DFT results

r2SCAN run on Al₇Mg₅O₁₆ (P2/m, #10) finished: cell volume V (28 atoms) = 269.4 Å³
HSE06 run on Bi₄TlCs₁₁O₁₂ (R3, #146) finished: unit cell volume (hexagonal axes) = 2442 Å³, number of formula units Z = 3, volume per atom = 29.07 Å³
r2SCAN run on Ag₃Ge₅P₆ (I-43m, #217) finished: unit-cell volume (Z = 4) = 1112 Å³
r2SCAN run on GeSi₂ (Imm2, #44) finished: cell volume (Z = 4) = 250.7 Å³